First-principles data

Ti3WGe3Si5 (P2) | r2SCAN | unit cell volume 173.4 Å³ | number of formula units Z 1 | volume per atom 14.45 Å³
hcp Li | r2SCAN+rVV10 | cell volume V 42.00 Å³ | number of atoms in the cell 2
MgCu2O3 (magnesium copper oxide) (No. 65) | PBEsol | volume of the unit cell 123.2 Å³ | number of atoms in the cell 12 | volume per atom 10.27 Å³
TiV3O8 (titanium vanadium oxide) (No. 10) | PET-OMat-S (machine-learned potential) | unit cell volume 124.8 Å³ | number of formula units Z 1 | volume per atom 10.40 Å³
Ru2Al2Si (ruthenium aluminum silicide) (No. 107) | r2SCAN | cell volume 131.5 Å³ | number of atoms in the cell 10
Br4 Se1 W1 (No. 2) | r2SCAN+rVV10 | cell volume 353.8 Å³ | number of formula units Z 2
LaCuSb2 (lanthanum copper antimonide) (No. 129) | r2SCAN+rVV10 | unit-cell volume 198.0 Å³ | number of atoms in the cell 8 | volume per atom 24.75 Å³
InIr2O6 (indium iridium oxide) (No. 65) | SCAN | unit cell volume 409.0 Å³ | number of atoms in the cell 36
WCrO6 (tungsten chromium oxide) (No. 123) | PBEsol | unit cell volume (8 atoms) 102.4 Å³
H1 I1 Te1 Zr1 (No. 160) | r2SCAN+rVV10 | unit cell volume (hexagonal axes, 12 atoms) 276.1 Å³
Rh-Ag-Sn compound RhAg3Sn4 (No. 10) | PET-OMAD-S (machine-learned potential) | cell volume (Z = 1) 171.2 Å³ | volume per atom 21.40 Å³
t-ZrO2 | rigid-ion Morse (force field) (remark: doubtful: this method may have relaxed the cell to another structure than the given one) | volume of the conventional unit cell 66.05 Å³ | number of formula units Z 2 | volume per atom 11.01 Å³